Calculated properties

[DFT (r2SCAN)] BaPd3Ga2 (P6/mmm): D(E) averaged from about 0.2 eV below to about 0.2 eV above EF = 0.264 states/eV per atom, unscreened plasma energy averaged over polarisation directions = 4.737 eV, Drude plasma frequency for light polarized in the basal plane = 2.454 eV, free-carrier plasma energy in the c direction = 7.435 eV, mean ρ0 × λ over crystal directions = 21.46 10⁻¹⁶ Ω m², basal-plane ρλ = 60.29 10⁻¹⁶ Ω m²
[DFT (r2SCAN)] GaAl8 (I4/mmm): B0 = 89 GPa